First-principles data

Within HSE, rhombohedral CoFe3Sb2(PO4)6 (R3) is found to have a magnitude of the largest Fe magnetic moment within atomic spheres of 4.14 μ_B, a magnitude of the largest Co magnetic moment within atomic spheres of 3.04 μ_B and a magnitude of the largest O magnetic moment within atomic spheres of 0.14 μ_B. monoclinic lithium iridium oxide (Li5IrO6) (C2/m) was studied in HSE, where its magnitude of the largest Ir magnetic moment within atomic spheres equals 0.82 μ_B and its magnitude of the largest O magnetic moment within atomic spheres equals 0.20 μ_B. monoclinic potassium silver bromide (KAg2Br4) (C2/c) was studied in HSE, where its magnitude of the largest Ag magnetic moment within atomic spheres equals 0.29 μ_B and its magnitude of the largest Br magnetic moment within atomic spheres equals 0.13 μ_B. Within HSE, trigonal potassium zinc chromium chloride (KZnCrCl6) (P-31c) is found to have a magnitude of the largest Cr magnetic moment within atomic spheres of 2.77 μ_B. NaMgMnBr5 (C2/c) was studied in HSE, where its magnitude of the largest Mn magnetic moment within atomic spheres equals 4.42 μ_B. Ca2FeRhO6 (P-1) was studied in HSE, where its magnitude of the largest Fe magnetic moment within atomic spheres equals 3.95 μ_B, its magnitude of the largest Rh magnetic moment within atomic spheres equals 0.99 μ_B and its magnitude of the largest O magnetic moment within atomic spheres equals 0.21 μ_B. Within HSE, tetragonal sodium silver gallium fluoride (NaAgGaF6) (P42nm) is found to have a magnitude of the largest Ag magnetic moment within atomic spheres of 0.66 μ_B. trigonal Ga2VBr2Cl6 (P-3) was studied in HSE, where its magnitude of the largest V magnetic moment within atomic spheres equals 2.50 μ_B. Within HSE, monoclinic manganese dihydrogen diphosphate (C2/c) is found to have a magnitude of the largest Mn magnetic moment within atomic spheres of 4.22 μ_B. triclinic nickel oxide (Ni6O7) (P-1) was studied in HSE, where its magnitude of the largest Ni magnetic moment within atomic spheres equals 1.68 μ_B and its magnitude of the largest O magnetic moment within atomic spheres equals 0.15 μ_B. Within HSE, Fr3CoBr5 (I4/mcm) is found to have a magnitude of the largest Co magnetic moment within atomic spheres of 2.61 μ_B. triclinic Mn2H2I7 (P1) was studied in HSE, where its magnitude of the largest Mn magnetic moment within atomic spheres equals 4.52 μ_B. Within HSE, Na2SrMnCl6 (R3) is found to have a magnitude of the largest Mn magnetic moment within atomic spheres of 4.52 μ_B. Within HSE, orthorhombic copper zinc fluoride (Cu2ZnF6) (Pnnm) is found to have a magnitude of the largest Cu magnetic moment within atomic spheres of 0.83 μ_B. Within HSE, Ca5Co2Sc2O12 (C2) is found to have a magnitude of the largest Co magnetic moment within atomic spheres of 1.03 μ_B. NiV11O18 (P1) was studied in HSE, where its magnitude of the largest Ni magnetic moment within atomic spheres equals 1.66 μ_B and its magnitude of the largest V magnetic moment within atomic spheres equals 1.54 μ_B. Within HSE, CsRbRu2O8 (C2/m) is found to have a magnitude of the largest Ru magnetic moment within atomic spheres of 0.38 μ_B and a magnitude of the largest O magnetic moment within atomic spheres of 0.10 μ_B. cubic lanthanum copper oxide (LaCu7O12) (Im-3) was studied in HSE, where its magnitude of the largest Cu magnetic moment within atomic spheres equals 1.03 μ_B. monoclinic Tl2MnI2Br4 (C2/m) was studied in HSE, where its magnitude of the largest Mn magnetic moment within atomic spheres equals 3.85 μ_B and its magnitude of the largest I magnetic moment within atomic spheres equals 0.26 μ_B. Within HSE, monoclinic calcium rhodium tin oxide (Ca2RhSnO6) (P21/c) is found to have a magnitude of the largest Rh magnetic moment within atomic spheres of 0.58 μ_B. tetragonal calcium nickel vanadium oxide (Ca3Ni2V3O12) (I-42d) was studied in HSE, where its magnitude of the largest Ni magnetic moment within atomic spheres equals 1.70 μ_B and its magnitude of the largest V magnetic moment within atomic spheres equals 0.71 μ_B. monoclinic zinc iron tantalum oxide (Zn2FeTa2O8) (C2/c) was studied in HSE, where its magnitude of the largest Fe magnetic moment within atomic spheres equals 3.45 μ_B. Within HSE, monoclinic BaMnH2Cl8 (C2/m) is found to have a magnitude of the largest Mn magnetic moment within atomic spheres of 3.14 μ_B. Within HSE, trigonal V3Si2O5(OH)4 (P31m) is found to have a magnitude of the largest V magnetic moment within atomic spheres of 2.19 μ_B. monoclinic cesium uranium fluoride (Cs3UF7) (Cm) was studied in HSE, where its magnitude of the largest U magnetic moment within atomic spheres equals 1.67 μ_B. Within HSE, In4Ti3Br12 (Cm) is found to have a magnitude of the largest Ti magnetic moment within atomic spheres of 1.34 μ_B. Within HSE, orthorhombic Rb3(O2)F2 (Immm) is found to have a magnitude of the largest O magnetic moment within atomic spheres of 0.31 μ_B. tetragonal magnesium iridium niobium oxide (MgIrNbO6) (P42nm) was studied in HSE, where its magnitude of the largest Ir magnetic moment within atomic spheres equals 0.86 μ_B and its magnitude of the largest O magnetic moment within atomic spheres equals 0.15 μ_B. Ti2Se (C2/m) was studied in HSE, where its magnitude of the largest Ti magnetic moment within atomic spheres equals 0.98 μ_B. Within HSE, fcc rhodium monohydride is found to have a magnitude of the largest Rh magnetic moment within atomic spheres of 0.85 μ_B. CsTiP2O7 (P21/c) was studied in HSE, where its magnitude of the largest Ti magnetic moment within atomic spheres equals 0.72 μ_B. Fr3Mn2Cl7 (I4/mmm) was studied in HSE, where its magnitude of the largest Mn magnetic moment within atomic spheres equals 4.48 μ_B.